DFT results

Al2Ta (P6_422) by mBEEF => calculated band gap 0.00 eV
CeN3Np (Pnma), Np-237 Mossbauer data by r²SCAN => neptunium isomer shift referenced to NpAl2 -49 mm/s
F2O6ScSe2Y (Pm) by TASK (remark: doubtful) => average electron effective mass 1.97 m0
Rb2KYbF6 (P21/c) by r²SCAN => E above hull 0.0 meV/atom, cohesive energy of the solid 4.42 eV per atom, mass per unit volume 4.25 g/cm^3, formation energy per atom including spin-orbit coupling -3.469 eV per atom
Ag3AlB8 (P6/mmm) by LDA => heat of formation 0.36 eV per atom
C10H8N2O4 (P2_1) by r²SCAN+rVV10 => avg. Bader vol. (C) 9.0 Å³, avg. Bader vol. (H) 5.7 Å³, avg. Bader vol. (O) 16.9 Å³, avg. Bader vol. (N) 9.0 Å³
Y2Ag3ScS6 (C2/m) by r²SCAN => K 18.6 GPa
C2Ge2TaTi3 (P3m1) by r²SCAN => plasma frequency 4.82 eV, RMS Fermi velocity 5.58 ×10⁵ m/s, ρ0 × λ 12.6 ×10⁻¹⁶ Ω m², plasma frequency along the direction where it is lowest 3.59 eV, plasma frequency along the direction where it is highest 5.33 eV, product of resistivity and electron mean free path along the most favourable axis 10.6 ×10⁻¹⁶ Ω m²